First-principles data

With DFT (r2SCAN), we obtain for Sc4Pd2PtAg (R-3m, no. 166) a states at the Fermi level per eV per atom of its element (Sc 3d) of 0.62, a states at the Fermi level per eV per atom of its element (Pd 4d) of 0.20, a states at the Fermi level per eV per atom of its element (Pt 5d) of 0.16 and a states at the Fermi level per eV per atom of its element (Ag 4d) of 0.051. Calculations on MnPt2 (I41/amd) with DFT (r2SCAN) yield a states at the Fermi level per eV per atom of its element (Mn 3d) of 0.13 and a states at the Fermi level per eV per atom of its element (Pt 5d) of 0.37. Calculations on La2FeNiGe4 (Amm2, no. 38) with DFT (r2SCAN) yield a states at the Fermi level per eV per atom of its element (La 5d) of 0.37, a states at the Fermi level per eV per atom of its element (La 4f) of 0.069, a states at the Fermi level per eV per atom of its element (Fe 3d) of 0.66, a states at the Fermi level per eV per atom of its element (Ni 3d) of 0.50, a states at the Fermi level per eV per atom of its element (Ge 4s) of 0.042 and a states at the Fermi level per eV per atom of its element (Ge 4p) of 0.18. With DFT (r2SCAN), we obtain for V12Al3Sb (Pmmm, no. 47) a states at the Fermi level per eV per atom of its element (V 3d) of 1.40, a states at the Fermi level per eV per atom of its element (Al 3p) of 0.32, a states at the Fermi level per eV per atom of its element (Sb 5s) of 0.017 and a states at the Fermi level per eV per atom of its element (Sb 5p) of 0.14. Calculations on Mg14CrCu (Amm2, no. 38) with DFT (r2SCAN) yield a states at the Fermi level per eV per atom of its element (Cr 3d) of 0.32 and a states at the Fermi level per eV per atom of its element (Cu 3d) of 0.052. With DFT (r2SCAN), we obtain for PtCuAu2 (P4/mmm, no. 123) a states at the Fermi level per eV per atom of its element (Pt 5d) of 0.55, a states at the Fermi level per eV per atom of its element (Cu 3d) of 0.22 and a states at the Fermi level per eV per atom of its element (Au 5d) of 0.20. With r²SCAN+rVV10, we obtain for Ba2NiCuSb2 (P-6m2) a states at the Fermi level per eV per atom of its element (Ba 5d) of 0.21, a states at the Fermi level per eV per atom of its element (Ni 3d) of 1.43, a states at the Fermi level per eV per atom of its element (Cu 3d) of 0.098, a states at the Fermi level per eV per atom of its element (Sb 5s) of 0.010 and a states at the Fermi level per eV per atom of its element (Sb 5p) of 0.44. With DFT (r2SCAN), we obtain for La3YCu4 (P4/mmm, no. 123) a states at the Fermi level per eV per atom of its element (La 5d) of 0.94, a states at the Fermi level per eV per atom of its element (La 4f) of 0.12, a states at the Fermi level per eV per atom of its element (Y 4d) of 0.77 and a states at the Fermi level per eV per atom of its element (Cu 3d) of 0.11. With DFT (r2SCAN), we obtain for A15 Ta3Sb a states at the Fermi level per eV per atom of its element (Ta 5d) of 0.37, a states at the Fermi level per eV per atom of its element (Sb 5s) of 0.003 and a states at the Fermi level per eV per atom of its element (Sb 5p) of 0.019. With DFT (r2SCAN), we obtain for SrMnAs2 (P4/nmm) a states at the Fermi level per eV per atom of its element (Sr 4d) of 0.21, a states at the Fermi level per eV per atom of its element (Mn 3d) of 0.016, a states at the Fermi level per eV per atom of its element (As 4s) of 0.008 and a states at the Fermi level per eV per atom of its element (As 4p) of 0.21. Calculations on Y4Ta2Ga3C3 (C2/c, no. 15) with DFT (r2SCAN) yield a states at the Fermi level per eV per atom of its element (Y 4d) of 0.35, a states at the Fermi level per eV per atom of its element (Ta 5d) of 0.41, a states at the Fermi level per eV per atom of its element (Ga 4s) of 0.024, a states at the Fermi level per eV per atom of its element (Ga 4p) of 0.22 and a states at the Fermi level per eV per atom of its element (C 2p) of 0.083. Calculations on Ca3Al2Sn3 (Pnma, no. 62) with DFT (r2SCAN) yield a states at the Fermi level per eV per atom of its element (Ca 3d) of 0.039, a states at the Fermi level per eV per atom of its element (Al 3p) of 0.026, a states at the Fermi level per eV per atom of its element (Sn 5s) of 0.005 and a states at the Fermi level per eV per atom of its element (Sn 5p) of 0.066. Calculations on Pd5Bi6 (Immm, no. 71) with DFT (r2SCAN) yield a states at the Fermi level per eV per atom of its element (Pd 4d) of 0.24, a states at the Fermi level per eV per atom of its element (Bi 6s) of 0.048 and a states at the Fermi level per eV per atom of its element (Bi 6p) of 0.47. With DFT (r2SCAN), we obtain for LaMgZn5 (Pnma, no. 62) a states at the Fermi level per eV per atom of its element (La 5d) of 1.21, a states at the Fermi level per eV per atom of its element (La 4f) of 0.11 and a states at the Fermi level per eV per atom of its element (Zn 3d) of 0.010. With DFT (r2SCAN), we obtain for Y2MgAl2 (P4/mbm, no. 127) a states at the Fermi level per eV per atom of its element (Y 4d) of 0.86 and a states at the Fermi level per eV per atom of its element (Al 3p) of 0.54. Calculations on NiPtBi4 (P2/m) with r²SCAN+rVV10 yield a states at the Fermi level per eV per atom of its element (Ni 3d) of 0.34, a states at the Fermi level per eV per atom of its element (Pt 5d) of 0.20, a states at the Fermi level per eV per atom of its element (Bi 6s) of 0.033 and a states at the Fermi level per eV per atom of its element (Bi 6p) of 0.52. With DFT (r2SCAN), we obtain for Cu2SnGeAs4 (I-4, no. 82) a states at the Fermi level per eV per atom of its element (As 4p) of 0.69. Calculations on Sc4RhPd5 (C2/m, no. 12) with DFT (r2SCAN) yield a states at the Fermi level per eV per atom of its element (Sc 3d) of 0.56, a states at the Fermi level per eV per atom of its element (Rh 4d) of 0.31 and a states at the Fermi level per eV per atom of its element (Pd 4d) of 0.13. With DFT (r2SCAN), we obtain for IrPd3Al4 (R3, no. 146) a states at the Fermi level per eV per atom of its element (Ir 5d) of 0.52, a states at the Fermi level per eV per atom of its element (Pd 4d) of 0.20 and a states at the Fermi level per eV per atom of its element (Al 3p) of 0.36. Calculations on Ca2Co4Ge3P (P4mm, no. 99) with DFT (r2SCAN) yield a states at the Fermi level per eV per atom of its element (Ca 3d) of 0.21, a states at the Fermi level per eV per atom of its element (Co 3d) of 0.58, a states at the Fermi level per eV per atom of its element (Ge 4s) of 0.030, a states at the Fermi level per eV per atom of its element (Ge 4p) of 0.20 and a states at the Fermi level per eV per atom of its element (P 3p) of 0.23. Calculations on cubic Laves phase SmRh2 with DFT (r2SCAN) yield a states at the Fermi level per eV per atom of its element (Sm 5d) of 0.29 and a states at the Fermi level per eV per atom of its element (Rh 4d) of 0.45. With DFT (r2SCAN), we obtain for BaPdIn4 (Cmcm, no. 63) a states at the Fermi level per eV per atom of its element (Ba 5d) of 0.41, a states at the Fermi level per eV per atom of its element (Pd 4d) of 0.17, a states at the Fermi level per eV per atom of its element (In 5s) of 0.071 and a states at the Fermi level per eV per atom of its element (In 5p) of 0.33. With DFT (r2SCAN), we obtain for YPt2ZnAl (I-4m2, no. 119) a states at the Fermi level per eV per atom of its element (Y 4d) of 0.64, a states at the Fermi level per eV per atom of its element (Pt 5d) of 0.20, a states at the Fermi level per eV per atom of its element (Zn 3d) of 0.011 and a states at the Fermi level per eV per atom of its element (Al 3p) of 0.42. With r²SCAN+rVV10, we obtain for SrLa6Te8 (Fm-3m) a states at the Fermi level per eV per atom of its element (Sr 4d) of 0.10, a states at the Fermi level per eV per atom of its element (La 5d) of 0.60, a states at the Fermi level per eV per atom of its element (La 4f) of 0.13, a states at the Fermi level per eV per atom of its element (Te 5s) of 0.002 and a states at the Fermi level per eV per atom of its element (Te 5p) of 0.045. Calculations on La2MgRu2 (C2/c) with DFT (r2SCAN) yield a states at the Fermi level per eV per atom of its element (La 5d) of 0.22, a states at the Fermi level per eV per atom of its element (La 4f) of 0.021 and a states at the Fermi level per eV per atom of its element (Ru 4d) of 0.21. With DFT (r2SCAN), we obtain for Fe3Ir3Ga2 (Pmmm, no. 47) a states at the Fermi level per eV per atom of its element (Fe 3d) of 0.48, a states at the Fermi level per eV per atom of its element (Ir 5d) of 0.37, a states at the Fermi level per eV per atom of its element (Ga 4s) of 0.046 and a states at the Fermi level per eV per atom of its element (Ga 4p) of 0.12. Calculations on Nd3Ni6Si2 (Im-3m, no. 229) with DFT (r2SCAN) yield a states at the Fermi level per eV per atom of its element (Nd 5d) of 0.25, a states at the Fermi level per eV per atom of its element (Ni 3d) of 0.41 and a states at the Fermi level per eV per atom of its element (Si 3p) of 0.34. Calculations on Dy2Mn3Cu9P7 (P-6, no. 174) with DFT (r2SCAN) yield a states at the Fermi level per eV per atom of its element (Dy 5d) of 0.11, a states at the Fermi level per eV per atom of its element (Mn 3d) of 0.095, a states at the Fermi level per eV per atom of its element (Cu 3d) of 0.025 and a states at the Fermi level per eV per atom of its element (P 3p) of 0.066. Calculations on Ca2MgSbO6 (P2_1/c, no. 14) with DFT (r2SCAN) yield a states at the Fermi level per eV per atom of its element (Ca 3d) of 0.055, a states at the Fermi level per eV per atom of its element (Sb 5s) of 0.003, a states at the Fermi level per eV per atom of its element (Sb 5p) of 0.005 and a states at the Fermi level per eV per atom of its element (O 2p) of 0.72. With DFT (r2SCAN), we obtain for NiRh8 (I4/mmm, no. 139) a states at the Fermi level per eV per atom of its element (Ni 3d) of 0.98 and a states at the Fermi level per eV per atom of its element (Rh 4d) of 1.34. Calculations on Ti12Nb6Ir (R-3, no. 148) with DFT (r2SCAN) yield a states at the Fermi level per eV per atom of its element (Ti 3d) of 0.76, a states at the Fermi level per eV per atom of its element (Nb 4d) of 0.55 and a states at the Fermi level per eV per atom of its element (Ir 5d) of 0.25. Calculations on Hf2CoSb (P21/m) with DFT (r2SCAN) yield a states at the Fermi level per eV per atom of its element (Hf 5d) of 0.56, a states at the Fermi level per eV per atom of its element (Co 3d) of 0.54, a states at the Fermi level per eV per atom of its element (Sb 5s) of 0.009 and a states at the Fermi level per eV per atom of its element (Sb 5p) of 0.15.